First-principles data

| compound | space group | method | result |
|---|---|---|---|
| AgCd$_{2}$AlO$_{4}$ | Pmn2$_{1}$ | DFT-r2SCAN | unit cell volume (Z = 2) 230.6 Å³ |
| Cs$_{4}$BeGa$_{3}$Ti$_{3}$O$_{12}$(AsO$_{4}$) | P1 | DFT-r2SCAN | unit cell volume (Z = 1) 499.0 Å³ |
| AuInAs$_{2}$ | P4/mmm | DFT-PBEsol | unit-cell volume 81.12 Å³; number of formula units Z 1 |
| SnCa$_{3}$Hf$_{4}$O$_{12}$ | Im-3 | DFT-PBEsol | cell volume V (40 atoms) 518.3 Å³ |
| La$_{3}$Ag$_{2}$Au | P4/mmm | DFT-r2SCAN | unit cell volume (Z = 1) 164.8 Å³ |
| Au3Ni | P63/mmc | vdW-DF3-opt1 | volume of the conventional unit cell (Z = 2) 125.2 Å³ |
| Cd2Sn2PSb3 | C2 | DFT-r2SCAN | volume of the unit cell 517.3 Å³; number of atoms in the cell 16; volume per atom 32.33 Å³ |
| Rb$_{5}$Cd$_{2}$Tl$_{11}$ | Amm2 | DFT-r2SCAN | unit-cell volume (Z = 2) 1323 Å³ |